First-principles data

Cs4Mg3CdF12 [R-3m] by DFT-r2SCAN → electron DOS effective mass 0.78 mₑ, effective density of states at the conduction band edge at 300 K 1.7e+19 cm^-3, energy offset of the second conduction band from the first 2.25 eV, hole effective mass 18 mₑ, effective hole mass for density of states calculations 22 mₑ, effective valence band density of states (300 K) 2.6e+21 cm^-3
RbCu2VS4 [Ama2] by DFT-r2SCAN → electron DOS effective mass 7.1 mₑ, effective density of states at the conduction band edge at 300 K 4.7e+20 cm^-3, energy offset of the second conduction band from the first 0.00 eV, hole effective mass 1.9 mₑ, effective hole mass for density of states calculations 2.9 mₑ, effective valence band density of states (300 K) 1.2e+20 cm^-3
C11H7O3Re [P-1] by r2SCAN+rVV10 → electron DOS effective mass 6.4 mₑ, effective density of states at the conduction band edge at 300 K 4.1e+20 cm^-3, energy offset of the second conduction band from the first 0.08 eV, hole effective mass 6.4 mₑ, effective hole mass for density of states calculations 9.0 mₑ, effective valence band density of states (300 K) 6.8e+20 cm^-3
CsCe(SeO4)2 [P-3] by DFT-r2SCAN → electron DOS effective mass 14 mₑ, effective density of states at the conduction band edge at 300 K 1.3e+21 cm^-3, ΔE to next CB (same spin) 0.00 eV, effective hole mass for density of states calculations 28 mₑ, effective valence band density of states (300 K) 3.7e+21 cm^-3
C8H18ClLiN2O4 [Fdd2] by r2SCAN+rVV10 → electron DOS effective mass 4.4 mₑ, effective density of states at the conduction band edge at 300 K 2.4e+20 cm^-3, energy offset of the second conduction band from the first 0.16 eV, effective hole mass for density of states calculations 28 mₑ, effective valence band density of states (300 K) 3.7e+21 cm^-3, ΔE(VB1–VB2) 0.00 eV
Cs3(B12H12)I [R-3m] by DFT-r2SCAN → electron DOS effective mass 0.43 mₑ, effective density of states at the conduction band edge at 300 K 7e+18 cm^-3, energy offset of the second conduction band from the first 0.33 eV, hole effective mass 1.8 mₑ, effective hole mass for density of states calculations 11 mₑ, effective valence band density of states (300 K) 9.1e+20 cm^-3
AgPdSbS3 [P212121] by DFT-r2SCAN → electron DOS effective mass 1.8 mₑ, effective density of states at the conduction band edge at 300 K 5.8e+19 cm^-3, energy offset of the second conduction band from the first 0.13 eV, hole effective mass 1.2 mₑ, effective hole mass for density of states calculations 3.5 mₑ, effective valence band density of states (300 K) 1.6e+20 cm^-3
GaC4N2H4Cl3 [C2/c] by r2SCAN+rVV10 → electron DOS effective mass 6.6 mₑ, effective density of states at the conduction band edge at 300 K 4.2e+20 cm^-3, energy offset of the second conduction band from the first 0.02 eV, hole effective mass 3.4 mₑ, effective hole mass for density of states calculations 7.1 mₑ, effective valence band density of states (300 K) 4.8e+20 cm^-3
Ag7Hf6F31 [R-3] by DFT-r2SCAN → electron DOS effective mass 0.64 mₑ, effective density of states at the conduction band edge at 300 K 1.3e+19 cm^-3, energy offset of the second conduction band from the first 1.33 eV, hole effective mass 48 mₑ, effective hole mass for density of states calculations 26 mₑ, effective valence band density of states (300 K) 3.4e+21 cm^-3
lanthanum disulfide (LaS2) [Pnma] by DFT-r2SCAN → electron DOS effective mass 0.45 mₑ, effective density of states at the conduction band edge at 300 K 7.6e+18 cm^-3, energy offset of the second conduction band from the first 0.31 eV, hole effective mass 0.79 mₑ, effective hole mass for density of states calculations 2.6 mₑ, effective valence band density of states (300 K) 1.1e+20 cm^-3
KTi4Cl11 [P1] by r2SCAN+U → electron DOS effective mass 2.3 mₑ, effective density of states at the conduction band edge at 300 K 8.9e+19 cm^-3, ΔE to next CB (same spin) 0.29 eV, exchange splitting between the conduction band minima of the two spin channels 0.26 eV, hole effective mass 3.1 mₑ, effective hole mass for density of states calculations 4.4 mₑ
Fr2EuAgF6 [Fm-3m] by DFT-r2SCAN → electron DOS effective mass 12 mₑ, effective density of states at the conduction band edge at 300 K 9.9e+20 cm^-3, ΔE to next CB (same spin) 3.24 eV, hole effective mass 2.2 mₑ, effective hole mass for density of states calculations 3.6 mₑ, effective valence band density of states (300 K) 1.7e+20 cm^-3
KHg2PdBr8 [P-1] by r2SCAN+rVV10 → electron DOS effective mass 3.7 mₑ, effective density of states at the conduction band edge at 300 K 1.8e+20 cm^-3, ΔE to next CB (same spin) 0.11 eV, hole effective mass 5.3 mₑ, effective hole mass for density of states calculations 7.4 mₑ, effective valence band density of states (300 K) 5.1e+20 cm^-3
Ca3Cd4ZnO8 [C2/m] by DFT-r2SCAN → electron DOS effective mass 0.27 mₑ, effective density of states at the conduction band edge at 300 K 3.5e+18 cm^-3, energy offset of the second conduction band from the first 3.49 eV, hole effective mass 1.1 mₑ, effective hole mass for density of states calculations 3.5 mₑ, effective valence band density of states (300 K) 1.6e+20 cm^-3
TlIn2GaCl6 [R3] by r2SCAN+rVV10 → electron DOS effective mass 1.8 mₑ, effective density of states at the conduction band edge at 300 K 6e+19 cm^-3, energy offset of the second conduction band from the first 0.84 eV, hole effective mass 2.4 mₑ, effective hole mass for density of states calculations 6.6 mₑ, effective valence band density of states (300 K) 4.2e+20 cm^-3
CsLaZn2Br8 [R-3] by r2SCAN+rVV10 → electron DOS effective mass 31 mₑ, effective density of states at the conduction band edge at 300 K 4.4e+21 cm^-3, energy offset of the second conduction band from the first 0.01 eV, hole effective mass 5.9 mₑ, effective hole mass for density of states calculations 8.9 mₑ, effective valence band density of states (300 K) 6.6e+20 cm^-3